r²SCAN predicts that Mn4 V5 W1 (P4/mmm, no. 123) has a DOS at the Fermi level of 0.45 per eV per atom.

r²SCAN gives Ga1 Ni14 Ti1 (P4/mmm, no. 123) a DOS at the Fermi level of 1.09 per eV per atom.